DFT results

Crystal  Symmetry  Functional  Result
Co1 Mn1 Sb2 V2  R3m  PBE  unit cell volume (hexagonal axes, 18 atoms) 295.3 Å³
PtZn  Pmmn  PBEsol  unit cell volume 57.07 Å³; number of atoms in the cell 4; volume per atom 14.27 Å³
Al1 Ca1 Ir2 Ta1  I-4m2  LDA  unit cell volume 185.0 Å³; number of atoms in the cell 10; volume per atom 18.50 Å³
Cd1 O8 Zn7  P3m1  PBEsol  unit cell volume 197.5 Å³; number of formula units Z 1
rock-salt barium monotelluride  -  HSE06  unit cell volume (8 atoms) 349.6 Å³
B3 Ba5 C1 N5  I4mm  r2SCAN  unit cell volume 549.6 Å³; number of formula units Z 2; volume per atom 19.63 Å³
tripotassium bismuthide  P63/mmc  LDA  unit cell volume (8 atoms) 328.6 Å³
MgCN2  R-3m  PBE  unit cell volume (hexagonal axes) 134.4 Å³; number of atoms in the cell 12; volume per atom 11.20 Å³
Mo4 S1 Se7  P3m1  PBE+D3(BJ)  unit cell volume 232.6 Å³; number of formula units Z 1
CaLaPt2Si4  Amm2  optB88-vdW  unit cell volume 312.1 Å³; number of atoms in the cell 16
AgZn2InPo4  I-42m  r2SCAN+rVV10  unit cell volume (Z = 2) 541.0 Å³
In1 O6 Rh1 V1  Pmmn  r2SCAN  unit cell volume (Z = 8) 874.1 Å³
rubidium cadmium trichloride  P63/mmc  r2SCAN+SOC  unit cell volume 291.4 Å³; number of atoms in the cell 10
CsNaY3(O2)F9  Ama2  r2SCAN+rVV10  unit cell volume (64 atoms) 995.2 Å³
Ag4 B4 S1 Se6 Te1  P1  r2SCAN  unit cell volume 307.1 Å³; number of formula units Z 1
H5 Mn1 Rb3  I4/mcm  r2SCAN  unit cell volume (36 atoms) 753.8 Å³; volume per atom 20.94 Å³